Calculated properties

| crystal | space group | method | E above hull [meV/atom] | atomisation energy per atom [eV atom⁻¹] | ρ [g/cm³] |
|---|---|---|---|---|---|
| C$_{28}$H$_{28}$P$_6$ | No. 2 | r2SCAN+rVV10 | 142 | 4.88 | 1.40 |